Computed values

compound; symmetry; system; functional; remark; result; observed
Hf3Co2Cu; P4/mmm, tetragonal; -; DFT-r2SCAN; -; "shortest Hf–Co bond length 2.74 Å; shortest Hf–Cu bond length 2.79 Å"; -
YAuAl3; I4mm, tetragonal; -; DFT-r2SCAN; -; "Drude plasma energy ħΩ_p 4.28 eV; square root of the mean-square Fermi velocity 7.57 ×10⁵ m/s; interconnect figure of merit ρλ 21.8 ×10⁻¹⁶ Ω m²; lowest free-carrier plasma energy 3.53 eV; ħω_p (max) 4.61 eV; resistivity–mean free path product along the best axis 20.1 ×10⁻¹⁶ Ω m²"; -
ThMo2O8; P4/nnc; -; DFT-r2SCAN; -; ΔH_f -2.7 eV atom⁻¹; ThMo2O8 (phase not stated): formation enthalpy = -2742.2 kJ/mol (298.15 K, solution calorimetry)
ScNbGaC; P-6m2; -; DFT-r2SCAN; -; "Drude plasma energy ħΩ_p 3.91 eV; square root of the mean-square Fermi velocity 5.61 ×10⁵ m/s; interconnect figure of merit ρλ 19.9 ×10⁻¹⁶ Ω m²; lowest free-carrier plasma energy 1.34 eV; ħω_p (max) 4.70 eV; resistivity–mean free path product along the best axis 14.2 ×10⁻¹⁶ Ω m²"; -
C4H8AgN3S; P21/m, monoclinic; -; DFT-HSE06; -; "calculated E_g (direct) 4.77 eV; calculated band gap with SOC 4.71 eV"; -
Sm2ThS5; Pnma; -; DFT-r2SCAN; -; "Bader partial charge averaged over Sm sites 1.97 e; Bader partial charge averaged over Th sites 2.36 e; Bader partial charge averaged over S sites -1.26 e"; -
AsPS3; Ima2, orthorhombic; -; r2SCAN and r2SCAN+rVV10; -; "highest linear electro-optical (Pockels) coefficient 8.06 pm/V; largest product of the cubed refractive index and the Pockels coefficient 65.0 pm/V; maximum n³r/ε with ε along the applied field 15.5 pm/V"; -
stannite Cu2HgSiTe4; I-42m; interstitial H, in the growth that favours it most; r2SCAN+rVV10 with HSE06 band edges; -; "formation energy at the VBM for charge state +1 1.35 eV; formation energy at the VBM for charge state -1 2.16 eV"; -
Y3ZnAl3Ge2; P-62m, hexagonal; -; DFT-r2SCAN; -; "mean Bader basin volume V_Bader of Y 16.1 Å^3; mean Bader basin volume V_Bader of Zn 21.9 Å^3; mean Bader basin volume V_Bader of Al 16.5 Å^3; mean Bader basin volume V_Bader of Ge 30.0 Å^3"; -
Zr(PO4)F; C2/c, monoclinic; for T = 600 K; DFT-r2SCAN; -; "median v_g of heat-carrying phonons along the κ_max direction 3.1 km/s; median lifetime of phonons carrying heat along the best-conducting direction 2.3 ps"; -
Tl3Ho3PaS8; R-3m; -; r2SCAN+rVV10 shifted to the HSE06 gap; 4f levels left out; "calculated absorption onset energy minus bandgap 0.21 eV; direct absorption onset at α = 10 μm⁻¹ 4.53 eV; 589 nm absorption coefficient due to k-conserving transitions 1.2 per μm; ideal solar cell efficiency η (thickness L = 0.5 μm, direct absorption) 16.7 %"; -
Sr6Ru3O14; P3; -; r2SCAN+rVV10; -; "equilibrium crystal shape (ECS) elongation 1; flatness of the Wulff polyhedron 1; percentage of total facet area from the dominant form in the equilibrium morphology 52 %; weighted surface energy of the Wulff shape 0.70 J/m²; 5 nm particle formation energy -2.124 eV atom⁻¹; Wulff shape sphericity Ψ 0.92"; -